Simulation summary

1. YScO2 in R-3m: DFT-r2SCAN elongation of the equilibrium morphology 1.29, flatness of the minimum-surface-energy crystal shape 1, percentage of total facet area from the dominant form in the equilibrium morphology 75 %, average surface energy of the equilibrium crystal shape 0.99 J/m^2, E_f of a 5 nm nanoparticle -3.018 eV/atom, Wulff shape sphericity Ψ 0.87
2. Fe1 Ni1 V2 in P4/mmm: DFT-r2SCAN resistivity–mean free path product along the worst axis 7.77 ×10⁻¹⁶ Ω m², charge-current spin polarization Pj -21 %